LaCo2Al2B [P4/mmm] by PET-OMat-S (machine-learned potential) → lowest zone-center optical phonon frequency (negative if imaginary) 105.7 cm^-1
Hf6CN2 [#162] by hybrid DFT (HSE06) → theoretical electronic band gap 0.00 eV